{"compound": "trigonal Mg6Pd2Au", "space_group": "P-3m1, #164", "method": "r²SCAN", "plasma frequency [eV]": 6.70, "rms Fermi velocity [×10⁵ m/s]": 9.82, "resistivity times mean free path [×10⁻¹⁶ Ω m²]": 11.1, "lowest plasma frequency [eV]": 6.02, "highest plasma frequency [eV]": 7.02, "resistivity times mean free path along best axis [×10⁻¹⁶ Ω m²]": 10.3}
{"compound": "tetragonal VSbO4", "space_group": "I41md, #109", "method": "r²SCAN", "calculated band gap [eV]": 0.12}